First-principles data

InCr(BF4)F2 [P1] by r²SCAN+U -> nearest-neighbour bond length d(B–F) 1.37 Å, nearest-neighbour bond length d(Cr–F) 1.92 Å, nearest-neighbour bond length d(In–F) 2.22 Å
C10H2Cl4F3NO2 [P-1] by DFT-HSE06 -> theoretical band gap 3.61 eV
YSiSe3 [P21/c], Si vacancy, in the growth that favours it most by r²SCAN with HSE06 band edges (remark: further charges may be stable) -> formation energy in the +2 charge state with the Fermi level at the valence band maximum 2.40 eV, formation energy in the +1 charge state with the Fermi level at the valence band maximum 1.69 eV, formation energy in the 0 charge state with the Fermi level at the valence band maximum 2.05 eV, formation energy in the -1 charge state with the Fermi level at the valence band maximum 3.29 eV, formation energy in the -2 charge state with the Fermi level at the valence band maximum 4.23 eV, formation energy in the -3 charge state with the Fermi level at the valence band maximum 6.58 eV
CoAl6Si2 [P-62m], Ge substituting for Si, 25% Ge by PBEsol+DMFT -> max. long-lived d moment (PM state) 0.043 μ_B, maximum short-time (τ = 0) d-shell moment 1.294 μ_B
YInSn [P3m1] by DFT-HSE06 -> theoretical band gap 0.00 eV
C11H14CuN4O7 [P-1] by r²SCAN+rVV10 -> average Bader volume of Cu 10.5 Å³, average Bader volume of C 8.3 Å³, average Bader volume of O 17.2 Å³, average Bader volume of N 13.2 Å³, average Bader volume of H 3.6 Å³
Be3Mn4Si3O12S [P-43n] by vdW-DF2 -> spin magnetic moment of Mn 3.98 μ_B
Ni3Pd5Ag [I4mm] by DFT-r2SCAN -> E_f -0.01 eV/atom
Li(O2)4 [P2/m] by r²SCAN+rVV10 (remark: without LO-TO splitting) -> highest phonon wavenumber at q = 0 (without LO–TO splitting) 1578 1/cm
ZrVNi [Amm2] by DFT-r2SCAN -> magnetic moment 0.08 Bohr magnetons per atom
rhombohedral SrSn2As2(0001) on rhombohedral MoS2(0001) by r²SCAN+rVV10 with HSE06 band edges (remark: this method failed a lab check: a barrier's change between two metals on one substrate) -> Schottky barrier to the conduction band 0.292 eV, Schottky barrier to the valence band 1.12 eV
BaAu4Al8Si [I4/mmm] by DFT-r2SCAN -> plasma frequency 3.96 eV, root-mean-square Fermi velocity 7.15 ×10⁵ m/s, electrical resistivity times electron MFP 24.3 ×10⁻¹⁶ Ω m², minimum plasma frequency 2.32 eV, ħω_p (max) 4.56 eV, ρ × λ (best axis) 18.4 ×10⁻¹⁶ Ω m²
NaCl-type holmium arsenide by DFT-r2SCAN (remark: 4f moments left out) -> magnetic moment 0.00 Bohr magnetons per atom
B19 WIr by vdW-DF2 -> DOS within ~0.2 eV of E_F 0.712 states/eV per atom, mean magnitude of the group velocity on the Fermi surface 5.302 10⁵ m/s
GdTiO3Cl [C2/m] by DFT-r2SCAN -> O 2p orbital occupancy per atom 4.9, oxygen 2p band centre (filled states only, valence band top at zero) -1.80 eV, Cl 3p orbital occupancy per atom 5.5, chlorine 3p band centre (filled states only, valence band top at zero) -1.66 eV
Cs2Te3 [Cmc21] by DFT-PBEsol -> density 5.07 g/cm³, energy relative to competing phases 14 meV/atom
InGa2P2As [I-4m2], biaxial ε_∥ = +2.4%, (001) plane by PBEsol on HSE06 bands+SOC -> one-third of the trace of the electron mobility tensor at room temperature 3652 cm²/Vs, mean μ_e in the strained plane at room temperature 3748 cm²/Vs, mobility of electrons along the normal to the strained plane at room temperature 3460 cm²/Vs, hole mobility μ_h at room temperature (averaged over directions) 314.5 cm²/Vs, mean in-plane hole mobility at room temperature (plane of strain) 258.6 cm²/Vs, 300 K hole mobility in the direction normal to the strained plane 426.2 cm²/Vs
Ru4Rh2Pt3 [C2/m] by DFT-r2SCAN -> density of electronic states at ε_F 0.97 per eV per atom
Pb3Zn3WO6(PO4)2 [P321] by DFT-r2SCAN -> position of the strongest Raman peak 808 1/cm, area % of the strongest Raman peak 20, Raman scattering efficiency S of the strongest mode 120 ×10⁻⁹ per cm per sr, total Raman efficiency S_tot 610 ×10⁻⁹ per cm per sr, Tr(ε_∞)/3 4.02
YRh2 [P6_3/mmc] by DFT-r2SCAN -> interband imaginary permittivity ε″ at 3 eV 19, interband imaginary permittivity ε″ at 5 eV 7.1
sodium tetrachlorocobaltate [Pnma] by r²SCAN+U shifted to the HSE06 gap -> a-axis refractive index at 589 nm 1.62, refractive index n_b at 589 nm 1.62, refractive index for 589 nm light polarised parallel to the c-axis 1.64; vs experiment: refractive index = 1.55 (at 589 nm, least principal value), refractive index = 1.58 (at 589 nm, greatest principal value)
rock-salt HoAs(100) with a cubic NdSe(100) overlayer by r²SCAN+rVV10 -> work of separation (WoS) 1.73 J m-2, shortest interfacial contact distance 2.93 Å, work function of NdSe minus that of HoAs -1.21 eV
Cu2SiS3 [Cmc21] by HSE06, on the structure from r²SCAN, of the electrons alone, at long wavelengths -> optical birefringence from the HSE06 hybrid functional 0.096, refractive index n (HSE06) 2.579
cerium antimonide [P4/mmm] by r²SCAN+rVV10 -> Ce 5d orbital occupancy per atom 2.1, Ce 4f orbital occupancy per atom 1.2, normalized first moment of the occupied Ce 4f projected density of states about E_F -0.53 eV, Sb 5s orbital occupancy per atom 1.5, normalized first moment of the occupied Sb 5s projected density of states about E_F -9.41 eV, Sb 5p orbital occupancy per atom 3.5